Computed values

Q: What does r2SCAN+SOC give for holes in Mg(HSeO3)2 (P21/c) (remark: The holes are so heavy that they may hop rather than move in bands, which the calculation assumes)?
A: The Seebeck coefficient at 900 K (doping 1e+18 per cm³) is 833 μV/K, the Seebeck coefficient at 900 K (doping 1e+19 per cm³) is 635 μV/K, the Seebeck coefficient at 900 K (doping 1e+20 per cm³) is 436 μV/K and the Seebeck coefficient at 900 K (doping 1e+21 per cm³) is 236 μV/K.

Task: estimate the r2SCAN+rVV10 result for I-4 Ni3P(110) on F-43m GaSb(110) (remark: this method failed a lab check: work of separation).
Answer: work of separation 1.57 J/m²

Task: estimate the r2SCAN+rVV10 result for sodium lead cerium telluride (NaPb2CeTe4) (No. 10).
Answer: distance to the next valence band of its spin 0.19 eV and distance to the valence top of the other spin 0.16 eV

Task: estimate the SCAN result for Hf2Te2SeS7 (No. 1) (remark: doubtful: it includes the strain energy of another functional's geometry).
Answer: energy of formation -0.87 eV per atom

Task: estimate the PBEsol result for MgLi2SiS2Se2 (No. 6) (Pm atomic arrangement with 50% mixed pairs).
Answer: energy of formation -1.05 eV per atom

Q: What does r2SCAN give for Mn4Te3Se (No. 187)?
A: The distance to the next valence band of its spin is 0.00 eV.

Q: What does r2SCAN+rVV10 give for the GeO2(10-11) (P3121)/InI(010) (Cmcm) interface?
A: The work of separation is 0.63 J/m², the shortest distance across is 2.11 Å and the interface dipole is 0.80 eV.

Q: What does r2SCAN+rVV10 give for C5H7N3OS2 (No. 2)?
A: The bulk modulus is 16 GPa.

Q: What does r2SCAN give for Ga2SeO6 (No. 136)?
A: The nearest neighbours (Se–O) is 1.80 Å and the nearest neighbours (Ga–O) is 1.96 Å.

Task: estimate the r2SCAN+U shifted to the HSE06 gap result for cerium actinium oxide (CeAc3O6) (No. 148).
Answer: calculated onset above band gap 1.48 eV, onset of direct absorption at 10 per μm 6.39 eV, direct absorption at 589 nm 0.042 per μm and efficiency of an ideal solar cell 0.5 μm thick by direct absorption 2.5 %

Q: What does an optimally tuned hybrid with spin-orbit coupling give for copper gallium aluminum sulfide (Cu2GaAlS4) (No. 82)?
A: The calculated band gap is 2.89 eV.

Task: estimate the r2SCAN+SOC result for holes in Cs2Cd(SeO3)2 (R-3m) (remark: The holes are so heavy that they may hop rather than move in bands, which the calculation assumes).
Answer: Seebeck coefficient at 600 K (doping 1e+18 per cm³) 871 μV/K, Seebeck coefficient at 600 K (doping 1e+19 per cm³) 673 μV/K, Seebeck coefficient at 600 K (doping 1e+20 per cm³) 474 μV/K and Seebeck coefficient at 600 K (doping 1e+21 per cm³) 274 μV/K

Task: estimate the r2SCAN result for the Mg-Pd-Ag-Sn compound MgPdAgSn (No. 216).
Answer: volume 17.8 Å³ per atom

Q: What does r2SCAN give for the Nb-Ag compound Nb5Ag (No. 65)?
A: The lowest optical phonon at the zone centre (negative if imaginary) is 97.24 cm⁻¹.

Task: estimate the r2SCAN result for the Co-Cu-Ga compound CoCu6Ga8 (No. 221).
Answer: net moment 0.00 μB per atom

Q: What does r2SCAN give for CdPuO4(OH)2 (No. 1)?
A: The energy above hull is 149 meV/atom, the cohesive energy is 4.11 eV/atom, the density is 6.00 g/cm³ and the formation energy with spin-orbit coupling is -1.571 eV/atom.